HSE06 hybrid DFT predicts that Nb on the Ti site (Nb_Ti) in orthorhombic La2TiO5 has a (0/+1) level relative to the valence band maximum of 4.22 eV, a (0/+1) level's depth below the conduction band minimum of 0.91 eV and a (−1/0) level relative to the valence band maximum of 4.72 eV. r2SCAN with HSE06 band edges gives Si on the N site (Si_N) in Hf2ON2 (I4/mmm) a (+1/+2) level relative to the valence band maximum of 2.36 eV and a (+1/+2) level's depth below the conduction band minimum of 0.66 eV.